Calculations on Gd3Lu2Pt2Pb in I-42m, tetragonal with r2SCAN (remark: the magnetic order is undecided) yield a magnetic moment of 23.03 μB per formula unit.

With r2SCAN, we obtain for Ba2Ta15O32 in R-3, rhombohedral a magnetic moment per formula unit of 0.00 μB.

With r2SCAN+rVV10, we obtain for KAgSn in Pnma, orthorhombic a total magnetic moment of 0.00 μB/formula unit.

Calculations on YCoHfN3 in Cm with r2SCAN (remark: the magnetic order is undecided) yield a net magnetic moment of 1.00 μB/formula unit.

Calculations on Cu4FeS4 in I-42m with r2SCAN yield a magnetic moment of 4.00 μB per formula unit.

Calculations on NiP2 (nickel diphosphide) in Pnma, orthorhombic with PBE yield a net moment of 0.00 μB per formula unit.

With HSE06, we obtain for Ag2HgSiSeS3 in Cm, monoclinic a magnetic moment of 0.00 μB per formula unit.

Calculations on orthorhombic perovskite scandium orthoaluminate with PBE0 yield a net magnetic moment per formula unit of 0.00 μB.

Calculations on Cu3V2O8 (copper(II) orthovanadate) in P-1, triclinic with HSE06 (remark: the magnetic order is undecided) yield a total magnetic moment of 0.00 μB/formula unit.

With r2SCAN, we obtain for AgCd(SO4)2 in C2/m, monoclinic a net moment of 0.00 μB per formula unit.

With r2SCAN+rVV10, we obtain for delafossite LaCuO2 a magnetic moment per formula unit of 0.00 μB.

Calculations on Sr2RuZnO6 in I4/m with HSE06 yield a magnetic moment of 2.0 μB per formula unit.

With PBE, we obtain for MnFe2Pd4Pt5 in Pmm2, orthorhombic (remark: another spin order may be lower) a magnetic moment per formula unit of 12.90 μB.

With revTPSS, we obtain for TaRu3C in Pm-3m, cubic a net magnetic moment of 0.00 μB per formula unit.

With HSE06+D3, we obtain for SiS2 in P63mc a net magnetic moment of 0.00 μB/formula unit.

With r2SCAN+U+rVV10, we obtain for YFeAsO6 in P21/c, monoclinic (remark: the magnetic order is undecided) a net magnetic moment of 0.50 μB/formula unit.

With HSE06, we obtain for FeAu2Ag6 in C2/m, monoclinic (remark: another spin order may be lower) a net magnetic moment of 3.59 μB per formula unit.

With r2SCAN, we obtain for ZrCoSn in P-62m, hexagonal a net magnetic moment of 0.00 μB/formula unit.

Calculations on Ba2MgAs2 in Cmc21, orthorhombic with PBE yield a net moment of 0.00 μB per formula unit.

With r2SCAN, we obtain for Sr2MgIr3 in P63/mmc a total spin moment per formula unit of 0.00 μB.

With r2SCAN, we obtain for PtCo4In in P-6m2 (remark: another spin order may be lower) a total spin moment per formula unit of 7.24 μB.

Calculations on FeTi4W2Si4N13 in P21/m with r2SCAN yield a magnetic moment of 0.00 μB per formula unit.

Calculations on NiRhPt2 in I4/mmm, tetragonal with r2SCAN yield a net moment of 2.50 μB/formula unit.

With PBEsol, we obtain for KLiAl2S4 in I-4, tetragonal a net magnetic moment of 0.00 μB per formula unit.

With r2SCAN, we obtain for Sr2Cu2O5 in Pmmm a total spin moment of 0.00 μB per formula unit.

With r2SCAN+rVV10, we obtain for Ni3CuGaGe3 in Pm a net moment of 0.00 μB per formula unit.

With r2SCAN, we obtain for Sc7Ge3S4 in I4/mmm, tetragonal a total spin moment of 0.00 μB/formula unit.

Calculations on PCl5 in P-43m with rev-vdW-DF2 yield a magnetic moment of 0.00 μB per formula unit.

With r2SCAN+U, we obtain for β-silver orthomolybdate a total magnetic moment of 0.00 μB/formula unit.

Calculations on Mo2Se5 in P1, triclinic with r2SCAN+rVV10 yield a total spin moment per formula unit of 0.00 μB.

With rev-vdW-DF2, we obtain for LiY2TeBr5 in Pm, monoclinic a total spin moment per formula unit of 0.00 μB.

Calculations on rutile-type cobaltous fluoride with HSE06+D3 (remark: D3 may have made this false; in its own antiferromagnetic order) yield a total spin moment of 0.00 μB/formula unit.